Calculated properties

With r²SCAN+rVV10, we obtain for bilayer MgTl2Se4 a normal stiffness of 42.9 GPa/nm, a shear stiffness of 9.19 GPa/nm and a gap between the layers' outermost nuclei of 2.99 Å.
With r²SCAN+rVV10, we obtain for bilayer CoCl2 (remark: this method failed a lab check: normal stiffness) a normal stiffness of 49.7 GPa/nm.